Calculated properties

crystal	symmetry	functional	calculated least direct gap [eV]	calculated band gap with spin-orbit coupling [eV]
C₁₆H₁₉BrO₃	P1̄	HSE06	4.48	4.48
NiTeO₄	P2/m	r²SCAN+U+rVV10	1.52	1.52